TcO(PO₄) in P4/n / r2SCAN meta-GGA / calculated band gap 1.05 eV
Cs₅Nb₂S₄Cl₉ in Immm / r2SCAN+rVV10 / electron effective mass 5.60 electron masses
SrMg₂Bi₂ in I4/mmm, +2% biaxial strain in the (001) plane / DFT (PBEsol) / energy relative to the unstrained cell 5.344 meV/atom / mean in-plane stress, positive in tension 1.360 GPa
TmAgGe in P-62m / r2SCAN meta-GGA (remark: 4f levels left out) / calculated band gap 0.00 eV
Cu3AsS4 in Pmn21, (100) surface, ending in Cu2S2 over CuAsS2, from the bulk band edges / r2SCAN meta-GGA / surface electron affinity 5.57 eV
RbMoO(PO₄)Cl in P4/nmm / r2SCAN+U / electrons per atom (filled shells, Rb 4p) 6.0 / band centre from the valence band top (filled shells, Rb 4p) -9.13 eV / electrons per atom (filled shells, Mo 4d) 3.5 / band centre from the valence band top (filled shells, Mo 4d) -4.59 eV / electrons per atom (filled shells, P 3p) 1.0 / band centre from the valence band top (filled shells, P 3p) -6.23 eV
CsHg₂InCl₈ in P1̄ / r2SCAN+rVV10 / energy above hull 63 meV/atom / cohesive energy 2.56 eV/atom / density 4.45 g/cm³ / formation energy with spin-orbit coupling -1.274 eV/atom
HoMnB₄ in Pbam / r2SCAN meta-GGA / volume 9.6 Å³ per atom
Cu₂Cd₀.₂₅Mn₀.₇₅SiSe₄ in Pmn2₁, disordered solid solution / r2SCAN meta-GGA / mixing energy 0.7 meV/atom / interaction parameter 0.028 eV per shared site / net spin moment 0.00 μB/atom / density 5.13 g/cm³ / volume above Vegard's law 0.0 %
VWMn₂ in P4/mmm / r2SCAN meta-GGA / plasma frequency 5.18 eV / rms Fermi velocity 4.18 ×10⁵ m/s / resistivity times mean free path 8.32 ×10⁻¹⁶ Ω m² / lowest plasma frequency 4.82 eV / highest plasma frequency 5.35 eV / resistivity times mean free path along best axis 7.73 ×10⁻¹⁶ Ω m²
Al₂TiO₅ in C2/c / r2SCAN meta-GGA / density 4.03 g/cm³ / energy above competing phases 56 meV/atom / cohesive energy 6.51 eV/atom; vs lab value: Al2TiO5 (Cmcm): density = 3.68 g/cm³ (theoretical full density)
cubic perovskite SrRuO₃ (210), outermost layer SrO, subsurface RuO₂ and, on the other side, outermost layer RuO₂, subsurface SrO / r2SCAN meta-GGA / mean surface energy 1.33 J/m² / mean tensile surface stress averaged over directions -0.2 N/m
LaBi₃Te₆ in P2₁/m, V_Bi defect, site 2e at 0.6 0.25 0.15 / r2SCAN+rVV10 with HSE06 band edges / zero phonon line (hole capture at charge -2) 0.66 eV / relaxation energy (hole capture at charge -2) 0.39 eV / mean phonon energy (hole capture at charge -2) 4 meV / lower bound on the Huang Rhys factor (hole capture at charge -2) 105.3 / classical barrier to nonradiative capture (hole capture at charge -2) 0.05 eV
RbIn(SeO₄)₂ in R3̄ / r2SCAN meta-GGA / hole mass (in the ab plane) 5.6 m_e / hole mass (along c) 3.6 m_e
Ni₅GaSi in P4/mmm / r2SCAN meta-GGA / plasma frequency 3.96 eV / rms Fermi velocity 3.12 ×10⁵ m/s / resistivity times mean free path 12.1 ×10⁻¹⁶ Ω m² / lowest plasma frequency 3.72 eV / highest plasma frequency 4.41 eV / resistivity times mean free path along best axis 9.64 ×10⁻¹⁶ Ω m²
Zr₂TiO₆ in P2₁2₁2₁ / r2SCAN meta-GGA / density 5.08 g/cm³ / energy above competing phases 44 meV/atom / cohesive energy 7.24 eV/atom
TaV₂B₄ in Immm / r2SCAN meta-GGA / quadrupole coupling size (V) 2.30 MHz / highest NQR line (V) 0.485 MHz
Pn3̄m Cu₂O(110) covered by P2₁/m HfS₃(001), coincidence cell 2 / r2SCAN+rVV10 with HSE06 band edges / valence offset (film less substrate) -1.13 eV / conduction offset (film less substrate) -1.15 eV
ZrNbRuC in P6₃mc / HSEsol+SOC / volume 14.1 Å³ per atom
La2AgSi3 in Fmmm / r2SCAN meta-GGA / mean Bader basin volume (La) 23.0 Å³ / mean Bader basin volume (Ag) 23.1 Å³ / mean Bader basin volume (Si) 22.2 Å³
TiNiCu₂ (010) in P2₁/m, 3.8 Å film / DFT (PBEsol) / work function 4.41 eV
Sr3Au2Al4 in C2/m / r2SCAN meta-GGA / absorption of a small sphere in water (400 to 700 nm) 37 μm²/μm³ / absorption of a small sphere in water (700 to 1350 nm) 5.4 μm²/μm³
PtTi₇ in Fm3̄m / HSE06 hybrid DFT (remark: doubtful: the average over energy may be far from the value at the Fermi level itself, and can even change the other way) / density of states within about 0.2 eV of the Fermi level 1.015 states/eV per atom
La₂W₃O₁₂ in C2/c, positive charge carriers (holes) / HSE06 + SOC (remark: The holes are so heavy that they may hop rather than move in bands, which the calculation assumes) / Seebeck coefficient at 600 K (doping 1e+18 per cm³) 792 μV/K / Seebeck coefficient at 600 K (doping 1e+19 per cm³) 594 μV/K / Seebeck coefficient at 600 K (doping 1e+20 per cm³) 396 μV/K / Seebeck coefficient at 600 K (doping 1e+21 per cm³) 200 μV/K
SrCu₃Zr₄O₁₂ in Im3̄ / r2SCAN+U / highest NQR line (O) 0.808 MHz
ScAm₂TaO₆ in P2₁/c / r2SCAN meta-GGA / largest spin moment within a sphere 6.10 μB / best other order less best altermagnet -16 meV per magnetic atom
BaSr₅O₆ (131) in C2/m, outermost layer BaSr₅O₆, subsurface BaSr₅O₆ / r2SCAN meta-GGA / surface energy 0.57 J/m²
Y₂Ti₂SiO₉ in C2/m / r2SCAN meta-GGA / strongest infrared line 509 cm-1 / strongest infrared line's intensity 1310 km/mol / total infrared intensity 17661 km/mol / highest polar longitudinal frequency 1135 cm-1
La3B2N4 in Immm / optB86b-vdW / volume 14.1 Å³ per atom
Ge₂Si₅H₂ in Cmcm / r2SCAN+D4 / barrier to sliding 2.24 meV/Å² / barrier to sliding, at the harder gap if there are two 2.24 meV/Å²
SrFeOS in P2₁/m / r2SCAN meta-GGA / elastic constant (C46) -5.0 GPa
Ca₄TiN₄ in P1̄, C_N defect, site 2i at 0.12 0.17 0.57 / HSE06 hybrid DFT / transition level above valence band (+1/0) 0.67 eV / transition level below conduction band (+1/0) 1.82 eV / transition level above valence band (0/-1) 1.34 eV / transition level below conduction band (0/-1) 1.14 eV